{"compound": "orthorhombic FePd2Se2", "space_group": "Ibam", "system": "[010] axis strained uniaxially by -0.8%", "method": "PBEsol", "maximum first-shell Fe–neighbour separation r_max [angstrom]": 2.801, "average strain perpendicular to the loading direction [%]": 0.240}